Within r2SCAN+U and HSE06, Mg2ScWO6 (P1) (remark: signs depend on the cell's orientation) is found to have a piezoelectric modulus e31 of -0.15 C/m², a piezoelectric modulus e32 of -0.34 C/m², a piezoelectric modulus e33 of -0.04 C/m², a piezoelectric modulus e34 of 0.13 C/m², a piezoelectric modulus e35 of 0.29 C/m² and a piezoelectric modulus e36 of -0.27 C/m². majindeite (Mg2Mo3O8) was studied in r2SCAN+U (remark: signs depend on the cell's orientation), where its piezoelectric modulus e15 equals 0.39 C/m², its piezoelectric modulus e31 equals 0.17 C/m² and its piezoelectric modulus e33 equals -0.01 C/m². Within r2SCAN+U and HSE06, Bi2NiGaO6 (R3) (remark: signs depend on the cell's orientation) is found to have a piezoelectric modulus e11 of -0.07 C/m², a piezoelectric modulus e14 of -0.20 C/m², a piezoelectric modulus e15 of 1.14 C/m², a piezoelectric modulus e22 of 0.57 C/m², a piezoelectric modulus e31 of 1.64 C/m² and a piezoelectric modulus e33 of 1.98 C/m². Within r2SCAN, Cu2HgSiTeS3 (Cm) (remark: signs depend on the cell's orientation) is found to have a piezoelectric modulus e11 of -0.10 C/m², a piezoelectric modulus e12 of -0.11 C/m², a piezoelectric modulus e13 of -0.15 C/m², a piezoelectric modulus e15 of 0.32 C/m², a piezoelectric modulus e24 of -0.83 C/m² and a piezoelectric modulus e26 of 0.00 C/m². Within r2SCAN+U and HSE06, AgCoRhF6 (P312) (remark: signs depend on the cell's orientation) is found to have a piezoelectric modulus e14 of 0.04 C/m² and a piezoelectric modulus e22 of 0.06 C/m². Within r2SCAN, sodalite-type Mg4P6N12S (remark: signs depend on the cell's orientation) is found to have a piezoelectric modulus e14 of 0.29 C/m². Na2W2O7 (Cmc21) was studied in r2SCAN (remark: signs depend on the cell's orientation), where its piezoelectric modulus e15 equals -1.23 C/m², its piezoelectric modulus e24 equals 1.11 C/m², its piezoelectric modulus e31 equals 1.28 C/m², its piezoelectric modulus e32 equals -0.35 C/m² and its piezoelectric modulus e33 equals -2.17 C/m². Within r2SCAN, Li3AsO4 (Pmn2_1) (remark: signs depend on the cell's orientation) is found to have a piezoelectric modulus e15 of 0.22 C/m², a piezoelectric modulus e24 of 0.22 C/m², a piezoelectric modulus e31 of 0.34 C/m², a piezoelectric modulus e32 of 0.33 C/m² and a piezoelectric modulus e33 of -0.71 C/m². Within r2SCAN+rVV10 and r2SCAN, Ag3VSe2S2 (Cmm2) (remark: signs depend on the cell's orientation) is found to have a piezoelectric modulus e15 of 0.08 C/m², a piezoelectric modulus e24 of -0.09 C/m², a piezoelectric modulus e31 of 0.08 C/m², a piezoelectric modulus e32 of -0.06 C/m² and a piezoelectric modulus e33 of 0.00 C/m².